Simulation summary

monoclinic RbBi₂NbSe₆ [C2/m]
functional: SevenNet-l3i5 (machine-learned potential)
conventional cell volume (40 atoms): 1291 Å³
volume per atom: 32.28 Å³